Computed values

CNb2Zr (P63/mmc, hexagonal) was studied in DFT-PBEsol, where its unit cell volume (8 atoms) equals 127.7 Å³ and its volume per atom equals 15.97 Å³.